First-principles data

Tl3BS3 [P21/m], thallium-site lead (Pb_Tl), site 4f at 0.28 0.55 0.67; r²SCAN with HSE06 band edges; (+1/0) defect level above the top of the valence band: 1.75 eV; (+1/0) defect level below the bottom of the conduction band: 0.01 eV
langasite-type La3Ga5SnO14, gallium-site silicon (Si_Ga), site 2d at 1/3 2/3 0.47; DD-RSH-CAM (remark: By its imaginary polar vibration the perfect crystal would distort at 0 K, and these numbers are for the undistorted form); (+1/0) defect level above the top of the valence band: 6.63 eV; (+1/0) defect level below the bottom of the conduction band: 0.00 eV
In6MoO12 [R-3], Mo on In's site; r²SCAN with HSE06 band edges (remark: further charges may be stable); (+3/+2) defect level above the top of the valence band: 2.80 eV; (+3/+2) defect level below the bottom of the conduction band: 0.87 eV
BaCaZnP2 (barium calcium zinc phosphide) [Cmc21], barium-site potassium (K_Ba); r²SCAN+rVV10 with HSE06 band edges; (0/−1) defect level above the top of the valence band: 0.03 eV; (0/−1) defect level below the bottom of the conduction band: 1.17 eV
cubic Dy2O3, oxygen-site boron (B_O); r²SCAN with HSE06 band edges (remark: further charges may be stable; 4f levels left out); (+3/+2) defect level above the top of the valence band: 3.46 eV; (+3/+2) defect level below the bottom of the conduction band: 2.03 eV; (+2/0) defect level above the top of the valence band: 4.07 eV; (+2/0) defect level below the bottom of the conduction band: 1.41 eV; (0/−1) defect level above the top of the valence band: 4.37 eV; (0/−1) defect level below the bottom of the conduction band: 1.12 eV
a-Sc2O3, oxygen-site fluorine (F_O), mean over sites; HSE (remark: this method failed its lab check; a learned potential made the glass; the carrier often lies away from the defect); (+1/0) defect level above the top of the valence band: 4.85 eV; (+1/0) defect level below the bottom of the conduction band: 0.64 eV; (0/−1) defect level above the top of the valence band: 4.89 eV; (0/−1) defect level below the bottom of the conduction band: 0.59 eV; (+1/−1) defect level above the top of the valence band: 4.87 eV; (+1/−1) defect level below the bottom of the conduction band: 0.62 eV
La4SiO8 [Pnma], oxygen vacancy (V_O), site 8d at 0.0 0.51 0.26; DD-RSH-CAM; (−1/−2) defect level above the top of the valence band: 6.53 eV; (−1/−2) defect level below the bottom of the conduction band: 0.53 eV
Sr2InNbO6 [P21/c], Li on Sr's site; HSE; (+1/−1) defect level above the top of the valence band: 0.98 eV; (+1/−1) defect level below the bottom of the conduction band: 4.29 eV